Computed values

| compound | space group | method | remark | result |
|---|---|---|---|---|
| SiC | P-4m2 | GFN1-xTB (tight binding) | - | unit-cell volume 90.50 Å³; number of atoms in the cell 8 |
| Zr2TlN | P63/mmc | r2SCAN+rVV10 | - | unit cell volume 140.1 Å³; number of atoms in the cell 8 |
| InTaO | Pmma | r2SCAN meta-GGA | - | unit cell volume 1241 Å³; number of formula units Z 24; volume per atom 17.23 Å³ |
| chalcopyrite CuAlSe2 | - | MS-B86bl | - | cell volume V (Z = 4) 350.4 Å³ |
| BiFeO3 | R3m | DFT (PBEsol) | - | volume of the conventional unit cell (hexagonal axes) 176.6 Å³; number of atoms in the cell 15 |
| Ni9Rh4In3 | P-43m | r2SCAN meta-GGA | - | unit-cell volume 212.0 Å³; number of atoms in the cell 16 |
| V2TaMoP4 | P-6m2 | PET-MAD-S 1.6 (machine-learned potential) | - | unit cell volume (Z = 2) 226.4 Å³ |
| Sc2SbTe | P4/mmm | PET-OMat-S (machine-learned potential) | - | cell volume 102.1 Å³; number of atoms in the cell 4; volume per atom 25.52 Å³ |
| FeCoAs | P-62m | TM | - | conventional cell volume (Z = 3) 106.8 Å³ |
| WNb3 | P4/mmm | LAK | - | volume of the unit cell 73.30 Å³; number of atoms in the cell 4; volume per atom 18.32 Å³ |
| Al2CTe | P-4m2 | DFT (PBEsol) | - | unit cell volume (4 atoms) 74.43 Å³ |
| BaPd3P2 | C2/m | r2SCANh | - | volume of the conventional unit cell (24 atoms) 466.6 Å³ |
| TmNi2Sn | Pnma | r2SCAN meta-GGA | - | volume of the unit cell (16 atoms) 281.0 Å³; volume per atom 17.56 Å³ |
| Bi2SSeI2 | Pm | r2SCAN+D3(BJ) | - | cell volume V 213.1 Å³; number of atoms in the cell 6 |
| MnBrCl | Pmmn | r2SCAN+rVV10 | - | cell volume V (Z = 2) 165.4 Å³ |
| Mg3Sc3Pt2 | P-62m | r2SCAN+rVV10 | - | cell volume V 162.6 Å³; number of atoms in the cell 8 |
| Co2PtO4 | Imma | PET-OMat-S (machine-learned potential) | not the ground state | conventional cell volume 321.8 Å³; number of formula units Z 4 |
| β-cristobalite-type GeO2 | I-42d | DFT (PBE) | - | unit cell volume (Z = 4) 201.0 Å³ |
| CuAuSnTe3 | Cc | HSE06 hybrid DFT | - | unit cell volume 740.9 Å³; number of atoms in the cell 24 |
| InGaPAs | I212121 | SevenNet-0 (machine-learned potential) | - | unit-cell volume 397.2 Å³; number of formula units Z 4 |
| Nd2O2Te | I4/mmm | DFT (PBE) | - | unit cell volume 216.1 Å³; number of atoms in the cell 10; volume per atom 21.61 Å³ |
| CaIrFeP2 | I-4m2 | r2SCAN meta-GGA | - | cell volume V 151.2 Å³; number of formula units Z 2 |
| Ba2ScAlTe3Se2 | Cmc21 | r2SCAN+rVV10 | - | cell volume V (36 atoms) 1142 Å³ |
| TiCr3C2N2 | C2/m | DFT (PBEsol) | doubtful: it relaxed to a cell whose proportions differ from the given one's by over 8% | cell volume V 135.0 Å³; number of atoms in the cell 16 |